Calculated properties

Compound, Symmetry, Case, Method, Remark, Result
lanthanum gold aluminum germanide La2Au4Al3Ge, "P-4m2, no. 115", -, r²SCAN, -, "electrons per atom (filled shells, La 5d) 2.2; band centre from the Fermi level (filled shells, La 5d) -2.37 eV; electrons per atom (filled shells, La 4f) 0.2; band centre from the Fermi level (filled shells, La 4f) -1.97 eV; electrons per atom (filled shells, Au 5d) 9.5; band centre from the Fermi level (filled shells, Au 5d) -5.40 eV"
BHf2N, "Cmcm, no. 63", (010) slab, RPBE, -, adsorption energy of H by RPBE -0.708 eV
La2Pt4ZnSb3, P-4m2, -, r²SCAN, -, density 11.3 g/cm³
Cr-Ir compound CrIr5, "Cmmm, no. 65", -, optB88-vdW, doubtful: it includes the strain energy of another functional's geometry, formation energy -0.14 eV/atom
C12H10CoN4O6V2, P-1, -, r2SCAN+rVV10, -, gap slope with pressure 22.9 meV/GPa; calculated gap slope with log volume -0.45 eV; log moment slope with log volume 0.11; hydrostatic bulk modulus 19.7 GPa
zirconium hafnium oxide Zr3HfO8, "Pmm2, no. 25", "neutral point defect V_{O} (site 2 of 6), vs. pure elements, 24 atoms/cell", r2SCAN+rVV10, doubtful: it includes the strain energy of another functional's geometry, formation energy 6.45 eV
AtBiS, "P2_1/m, no. 11", +1.5% axial strain in the [100] direction, HSE06+D3(BJ), -, lowest optical phonon at the zone centre (negative if imaginary) 40.77 cm⁻¹
lithium cadmium ruthenium fluoride Li2CdRuF8, "Cmmm, no. 65", -, r²SCAN, -, energy above hull 51 meV/atom; cohesive energy 3.96 eV/atom; density 4.33 g/cm³
Sc-Co-Ag compound Sc4CoAg3, "P4/mmm, no. 123", -, r²SCAN, -, shear modulus 37.4 GPa; Young's modulus 98.6 GPa; Poisson ratio 0.32; density 6.19 g/cm³; hydrostatic bulk modulus 90.9 GPa; universal anisotropy index 0.66
hexagonal BaCoO3, -, -, HSE, -, calculated least direct gap 2.74 eV
silver neptunium oxide Ag2NpO4, "C2/m, no. 12", -, r²SCAN, -, volume 14.8 Å³/atom
Zr-Co-Zn compound Zr3Co3Zn, "Cmcm, no. 63", -, r²SCAN, -, volume 15.8 Å³/atom
Mn-Co compound MnCo, "Pm-3m, no. 221", +4.5% axial strain in the [001] direction, LDA, -, density of states within about 0.2 eV of the Fermi level 1.115 states/eV per atom; mean Fermi velocity 2.749 10⁵ m/s; spin polarisation near the Fermi level 67.60 %; largest spin moment on one atom 2.497 μB; magnetocrystalline anisotropy (positive for an easy axis) 0.049 meV/atom; magnetocrystalline anisotropy per volume (positive for an easy axis) 0.727 MJ/m³
half-Heusler CoGeV, -, -, r²SCAN, -, mean longitudinal polar phonon 47 meV
MnFeCuGe2, Pmma, "(100) surface, ending in half a plane of FeGe2 over MnCu", r²SCAN, -, outer atoms move out from slab middle (Fe) -0.16 Å; outer atoms move out from slab middle (Ge) 0.00 Å
niobium platinum nitride Nb3Pt2N, "P4_132, no. 213", -, r²SCAN, -, mean Bader basin volume (Nb) 12.8 Å³; mean Bader basin volume (Pt) 19.2 Å³; mean Bader basin volume (N) 10.0 Å³
Pt-Cu-Zn compound PtCuZn, "Imm2, no. 44", -, r²SCAN, -, width of hyperbolic range 0.00 eV; mean interband ε2 from 800 to 2500 nm 19
niobium vanadium oxide NbVO4, "C2/m, no. 12", -, r2SCAN+U, -, net magnetic moment 0.00 μB/atom
strontium calcium bismuth selenide Sr2Ca2Bi2Se, "I4/mmm, no. 139", -, HSE, -, electronic permittivity 9.54; refractive index 3.09; birefringence 0.101; reflectance below the gap 0.261; electronic polarisability 43.7 Å³ per formula unit
Ag2BeBr4, I-42m, -, r2SCAN+rVV10, -, distance to the next valence band 0.00 eV
silver gold fluoride Ag2AuF3, "C2/m, no. 12", -, r²SCAN, -, volume 15.3 Å³/atom
BrGaI2, "Cm, no. 8", -, HSE06+D3, -, lowest optical phonon at the zone centre (negative if imaginary) 27.30 cm⁻¹
lithium thallium plutonium oxide LiTlPu2O8, "Cmmm, no. 65", -, r2SCAN shifted to the HSE06 gap, -, refractive index at 589 nm (along a) 2.42; refractive index at 589 nm (along b) 2.17; refractive index at 589 nm (along c) 3.48
Br2I2LaSr, "C2/c, no. 15", -, r2SCAN+rVV10, -, states at the Fermi level per eV per atom of its element (Sr 4d) 0.016; states at the Fermi level per eV per atom of its element (La 5d) 0.29; states at the Fermi level per eV per atom of its element (La 4f) 0.22; states at the Fermi level per eV per atom of its element (I 5p) 0.004; states at the Fermi level per eV per atom of its element (Br 4p) 0.003
La-Rh-Au-In compound La4RhAu2In, "R-3m, no. 166", 3 GPa, r²SCAN, -, lattice constant a 5.283 Å; lattice constant c 25.45 Å; density 9.455 g/cm³; mean distance to the nearest neighbour 3.044 Å; shortest distance from La to its first shell of neighbours 2.843 Å; longest distance from La to its first shell of neighbours 3.649 Å
AsK3Nb2Se11, "Cc, no. 9", -, r2SCAN+SOC, -, r2SCAN gap with the coupling 1.41 eV
HgO24P6Zr4, "R-3, no. 148", -, r²SCAN, -, mean Bader charge (Hg) 1.26 e; mean Bader charge (Zr) 2.82 e; mean Bader charge (P) 3.91 e; mean Bader charge (O) -1.50 e
Ti-Sn compound Ti2Sn, "P6_3/mmc, no. 194", "+1.2% shear, axes [1-100] and [0001]", LDA, "doubtful: the average over energy may be far from the value at the Fermi level itself, and can even change the other way", density of states within about 0.2 eV of the Fermi level 0.664 states/eV per atom
lithium chromium technetium oxide Li2CrTc3O8, "R3m, no. 160", -, r2SCAN+U, -, field gradient Vzz (Cr) -3.03 ×10²¹ V/m²; field gradient's asymmetry (Cr) 0.00; quadrupole coupling size (Cr) 11.0 MHz; highest NQR line (Cr) 5.50 MHz; field gradient Vzz (Tc) 9.77 ×10²¹ V/m²; field gradient's asymmetry (Tc) 0.40
R-3m KBiS2(10-14) on Fd-3m Si(100), -, -, r2SCAN+rVV10 with HSE06 band edges, -, valence offset (film less substrate) -0.932 eV; conduction offset (film less substrate) -0.355 eV
Y-Ru-Rh compound Y4RuRh2, "I4/mmm, no. 139", -, r²SCAN, -, mean Bader charge (Y) 1.49 e; mean Bader charge (Ru) -1.98 e; mean Bader charge (Rh) -1.99 e
As5Ga3In3N, "Pmm2, no. 25", -, HSE, -, density of states within about 0.4 eV of the Fermi level 0.024 states/eV per atom